Simulation summary

Li₄CuZnGa₂ [P4̄m2, tetragonal]
functional: DFT (r2SCAN)
ratio of absorption cross-section to particle volume for a small sphere suspended in water at wavelengths of 400 to 700 nm: 41 μm²/μm³
ratio of absorption cross-section to particle volume for a small sphere suspended in water at wavelengths of 700 to 1350 nm: 1.2 μm²/μm³